Simulation summary

Crystal; Space group; Case; Functional; Remark; ω_max(Γ) [cm-1]
Br₂ICl; C2/m, monoclinic; -3% biaxial strain in the (001) plane; r2SCAN+D3(BJ); without LO-TO splitting; 261